Calculated properties

Within rev-vdW-DF2, a 2D form of Mo2WSe4Te2 (space group Cm) (1-layer slab) is found to have an E_f of -0.40 eV/atom.

Within r2SCAN+rVV10, LiInUSe3 (space group P21/m) is found to have an E_f of -1.15 eV/atom.

Within rev-vdW-DF2, InBiSe3 (space group Cmc21) is found to have an E_f of -0.41 eV/atom.

GaZnIrCa (space group Amm2) was studied in r2SCAN meta-GGA, where its E_f equals -0.53 eV/atom.

Within TM, NiCeB4 (space group I4/mmm) (remark: doubtful: it includes the strain energy of another functional's geometry) is found to have an E_f of -0.62 eV/atom.

Within GAM, MgPbSe2 (space group Cm) (remark: doubtful: it includes the strain energy of another functional's geometry) is found to have an E_f of -0.49 eV/atom.

NbNiSr2O6 (space group C2/m) was studied in r2SCAN+U, where its E_f equals -2.72 eV/atom.

Within r2SCAN+rVV10, AgAuSiSe3 (space group P21/c) is found to have an E_f of -0.24 eV/atom.

Within r2SCAN+rVV10, C30H26CuN4O4 (space group P-1) is found to have an E_f of -0.15 eV/atom.

Within r2SCAN meta-GGA, AgPdAu2Sn16 (space group P2) is found to have an E_f of 0.01 eV/atom.

Al2Ga3Sc3 (space group Cmcm) was studied in r2SCAN meta-GGA, where its E_f equals -0.59 eV/atom.

TlLiBr4 (space group I-4) was studied in r2SCAN+rVV10, where its E_f equals -0.94 eV/atom.

Within r2SCAN meta-GGA, Ti4Sc3 (space group P63/m) is found to have an E_f of 0.08 eV/atom.

Within PET-MAD-S 1.6 (machine-learned potential), NbPbF6 (space group Fm-3m) is found to have an E_f of -2.95 eV/atom.

tantalum(IV) chloride (TaCl4) (space group C2/m) was studied in BEEF-vdW, where its E_f equals -1.44 eV/atom. As measured, it has a formation enthalpy of -705 kJ/mol (monoclinic, 298 K).

Within r2SCAN meta-GGA, PdNiLaSb2 (space group P4/nmm) is found to have an E_f of -0.88 eV/atom.